First-principles data

Calculations on HfZr₈ (space group I4/mmm) with DFT (r2SCAN) yield an ε″ (interband, 3 eV) of 16 and an ε″ (interband, 5 eV) of 7.1. Calculations on BaPt2GaGe (space group P4/nmm) with DFT (r2SCAN) yield an ε″ (interband, 0.5 eV) of 66, an ε″ (interband, 0.75 eV) of 40, an ε″ (interband, 1 eV) of 29, an ε″ (interband, 1.25 eV) of 25, an ε″ (interband, 1.5 eV) of 19 and an ε″ (interband, 2 eV) of 11.